DFT results

## trititanium aluminide (0001) [P6_3/mmc]/magnesium aluminate (111) [Fd-3m]
r2SCAN+rVV10 results
remark: this method failed a lab check: work of separation
work of separation: 2.99 J m⁻²